Computed values

We ran SevenNet-l3i5+D3(BJ) (machine-learned potential) on Rb₃Ag₂I₅ [Immm] and found that its minimum optical phonon frequency ω_min at the Γ point (imaginary modes negative) is 15.29 cm^-1.

We ran r2SCAN+D3(BJ) on Tl2Ga2S3Te [P3m1] and found that its minimum optical phonon frequency ω_min at the Γ point (imaginary modes negative) is 17.13 cm^-1.

When Cs₂AgAs [Cmcm] (under biaxial strain of +4.5% in the (001) plane, other dimensions fixed) is calculated with r2SCAN+D4, the minimum optical phonon frequency ω_min at the Γ point (imaginary modes negative) is 31.44 cm^-1.

When FeB-type HfSi (7.5 GPa) is calculated with r²SCAN, the minimum optical phonon frequency ω_min at the Γ point (imaginary modes negative) is 121.0 cm^-1.

We ran SevenNet-0 (machine-learned potential) on ZnRhF6 [R-3] (+2.4% biaxial strain in the (0001) plane, other dimensions held) and found that its minimum optical phonon frequency ω_min at the Γ point (imaginary modes negative) is 91.52 cm^-1.

When La₄O [Pm-3m] (biaxial ε_∥ = -1.6%, (110) plane) is calculated with HSE, the minimum optical phonon frequency ω_min at the Γ point (imaginary modes negative) is 70.77 cm^-1.

We ran SevenNet-0 (machine-learned potential) on Mn₂FeAl₃ [P4/mmm] (+2.25% [001]/[110] shear strain) and found that its minimum optical phonon frequency ω_min at the Γ point (imaginary modes negative) is 128.4 cm^-1.

We ran GGA-PBEsol on NiAl₄Ga [P4/mmm] and found that its minimum optical phonon frequency ω_min at the Γ point (imaginary modes negative) is 146.8 cm^-1.